ordered Sr<sub>0.375</sub>Ca<sub>0.625</sub> (I4/mmm) | DFT-LDA | volume of the conventional unit cell 652.2 Å³ | number of atoms in the cell 16 | volume per atom 40.76 Å³
KAs<sub>4</sub>O<sub>6</sub>Br (P6/mmm) | SCAN+rVV10 | volume of the conventional unit cell 211.1 Å³ | number of formula units Z 1
In<sub>4</sub>AsSb<sub>3</sub> (P-43m) | r2SCAN meta-GGA | volume of the conventional unit cell 268.1 Å³ | number of formula units Z 1 | volume per atom 33.51 Å³
Pb6HgZnSe8 (P2/m) | MACE-MPA-0 (machine-learned potential) | volume of the conventional unit cell 482.8 Å³ | number of formula units Z 1